| formula | space group | theory | remark | calculated absorption onset relative to the band gap [eV] | photon energy at which the direct absorption coefficient reaches 10 μm⁻¹ [eV] | α_direct at λ = 589 nm [per μm] | maximum theoretical PV efficiency for a 0.5-micrometer-thick absorber (direct absorption only) [%] |
|---|---|---|---|---|---|---|---|
| Sr3Ca3SnS8 | R-3m | r2SCAN+rVV10 shifted to the HSE06 gap | - | 0.09 | 3.58 | 0.34 | 16.2 |
| Ba3TeS2 | P-3m1 | r2SCAN+rVV10 shifted to the HSE06 gap | - | 0.36 | 3.13 | 0.00 | 8.1 |
| Si2PoSe3 | Cm | r2SCAN+rVV10 shifted to the HSE06 gap | - | 0.61 | 3.22 | 0.093 | 11.6 |
| Ca3V10O25 | P1 | r2SCAN+U shifted to the HSE06 gap | - | 0.00 | 1.80 | 8.3 | 28.0 |
| LaAgTeS | R-3m | r2SCAN+rVV10 shifted to the HSE06 gap | - | 0.19 | 2.92 | 0.00 | 9.4 |
| K3OBr | P4/mbm | r2SCAN+rVV10 shifted to the HSE06 gap | - | 0.03 | 5.32 | 0.00 | 16.1 |
| KCu2MnCl8 | P-1 | r2SCAN+U+rVV10 shifted to the HSE06 gap | - | 0.11 | 2.49 | 3.5 | 25.9 |
| C13H8BrN3O | P-1 | r2SCAN+rVV10 shifted to the HSE06 gap | - | 0.00 | 3.41 | 0.00 | 1.8 |
| Sr2PuCl8 | C2/m | r2SCAN+rVV10 shifted to the HSE06 gap | - | 0.47 | 4.67 | 0.00 | 7.1 |
| Rb2ZnSn | Cmcm | r2SCAN shifted to the HSE06 gap | - | 0.19 | 1.78 | 40 | 22.5 |
| AgBi2S3F | P21/m | r2SCAN shifted to the HSE06 gap + spin-orbit coupling | - | 0.39 | 2.01 | 14 | 22.5 |
| Ba2P7Br | P21/m | r2SCAN+rVV10 shifted to the HSE06 gap | - | 0.48 | 2.88 | 0.00 | 8.0 |
| CaCl2-type platinic oxide | - | r2SCAN shifted to the HSE06 gap | - | 0.14 | 2.24 | 0.00 | 17.4 |
| LaAgSe2 | P21/c | r2SCAN+rVV10 shifted to the HSE06 gap | - | 0.07 | 2.81 | 2.7 | 24.4 |
| Ca2ScAlSe5 | Cmc21 | r2SCAN shifted to the HSE06 gap | - | 0.48 | 3.50 | 0.00 | 6.1 |
| Ag5AuF6 | C2/m | r2SCAN shifted to the HSE06 gap | - | 0.53 | 2.90 | 0.00 | 12.2 |
| MnNbVO6 | Cm | r2SCAN+U shifted to the HSE06 gap | - | 0.11 | 3.17 | 0.00 | 11.4 |
| Ba2RhF8 | C2/m | r2SCAN shifted to the HSE06 gap | - | 0.02 | 4.94 | 0.00 | 2.7 |
| Ba2MgMo4O10(SeO3)4 | P1 | r2SCAN+U shifted to the HSE06 gap | - | 0.05 | 4.37 | 0.035 | 11.9 |
| tetragonal perovskite strontium tantalum oxynitride | - | r2SCAN shifted to the HSE06 gap | - | 0.16 | 2.61 | 0.0090 | 16.9 |
| K4CeHo3O8 | R-3m | r2SCAN+U shifted to the HSE06 gap | 4f levels left out | 0.69 | 6.32 | 0.00 | 5.2 |
| AgIrF6 | I-4m2 | r2SCAN shifted to the HSE06 gap | - | 0.47 | 2.97 | 0.11 | 11.1 |
| Co2VS3 | P21/m | r2SCAN+rVV10 shifted to the HSE06 gap | - | 0.09 | 1.39 | 47 | 27.0 |
| EuNi2V2O8 | R-3 | r2SCAN+U shifted to the HSE06 gap | - | 0.01 | 1.78 | 8.7 | 23.1 |